| Compound | Symmetry | Case | Theory | Remark | Result |
|---|---|---|---|---|---|
| O9S2Sb2 | No. 92 | - | r²SCAN | without LO-TO splitting | highest phonon wavenumber at q = 0 (without LO–TO splitting) 1183 1/cm |
| zinc-blende GaAs | F-43m | B on Ga's site next to In on Ga's site | HSE | shallow levels aren't counted | sole stable charge state q 0 e |
| CaCl2CsH | No. 123 | - | r2SCAN+rVV10 | - | m* of holes parallel to the (001) plane 2.2 mₑ; effective mass of holes in the c direction 0.46 mₑ |
| AgCaRhY | No. 99 | - | r²SCAN | - | optical absorption per unit volume of a small spherical particle in water between 400 and 700 nm 31 μm²/μm³; optical absorption per unit volume of a small spherical particle in water between 700 and 1350 nm 6.4 μm²/μm³ |
| Cu2Ir7La3 | No. 166 | - | r²SCAN | - | interband ε2 at 3 eV 15; interband ε2 at 5 eV 8.4 |
| CdHg2MgSe4 | No. 121 | - | HSE | - | computed E_gap 1.13 eV |
| a-Te60As20Sb20 | - | - | HSE | a learned potential made the glass | computed band gap excluding tail states 1.281 eV |
| Se4Te2W3 | No. 187 | - | HSE06 + spin-orbit coupling | - | undoped electrical conductivity over relaxation time at 600 K 0.0038 ×10¹⁸ per Ω m s; undoped electrical conductivity over relaxation time at 900 K 0.074 ×10¹⁸ per Ω m s |
| HfO6WZn | No. 113 | - | r2SCANh | - | computed smallest direct gap 4.02 eV; computed band gap with SOC 3.93 eV; density 8.38 g/cm³; formation energy ΔEcp relative to the most competing phases 58 meV atom⁻¹ |
| O16Sn3Ti4Zr | No. 7 | - | r²SCAN | - | net magnetization 0.00 μB/atom |
| scandium sesquitelluride | No. 15 | - | r2SCAN+rVV10 | - | heat of formation -1.40 eV/atom |
| AgRb2S4V | No. 70 | holes | r2SCAN + spin-orbit coupling | - | max. power factor/τ (T = 300 K) 12 ×10¹⁰ W/(m K² s); max. power factor/τ (T = 600 K) 28 ×10¹⁰ W/(m K² s); max. power factor/τ (T = 900 K) 40 ×10¹⁰ W/(m K² s) |